Calculated properties

formula; functional; reaction energy on oxide [eV]; log10 of the oxide selectivity; log10(coated area/total area) for the slower surface
N-(trimethylgermyl)dimethylamine at a process temperature of 320 °C; PBE-D3; -0.55; 6.33; -5.84